DFT results

1. monoclinic La₂AlGe (C2): PET-MAD-S 1.6 (machine-learned potential) unit cell volume 223.3 Å³, number of atoms in the cell 8
2. orthorhombic Cs₂Al₂As₂O₇ (Imm2): DFT-r2SCAN unit cell volume 490.4 Å³, number of atoms in the cell 26, volume per atom 18.86 Å³